First-principles data

Formula, Space group, System, Method, Remark, Result
Pm-3m TmMg(110) on F-43m ZnTe(110), -, -, r2SCAN+rVV10 with HSE06 band edges, this method failed a lab check: a barrier's change between two metals on one substrate; 4f levels left out, electron Schottky barrier 0.847 eV; hole Schottky barrier 1.19 eV
GeNb2Te4, "P21/c, No. 14", Vac_Ge, r2SCAN+rVV10 with HSE06 band edges, further charges may be stable, N_unpaired (q = -1) 1